DFT results

## trigonal magnesium silicon nitride (MgSiN2) (space group P3m1, #156)
r²SCAN results
unit cell volume: 43.23 Å³
number of formula units Z: 1

## orthorhombic Si2GeSn (space group Pmm2, #25)
GGA-PBE results
unit cell volume (4 atoms): 99.41 Å³

## tetragonal In2CrF4 (space group I4/mmm, #139)
GGA-PBEsol results
unit cell volume (14 atoms): 232.4 Å³

## triclinic Ca(H2PO4)2·H2O (space group P-1, #2)
r²SCAN+rVV10 results
unit cell volume (36 atoms): 366.5 Å³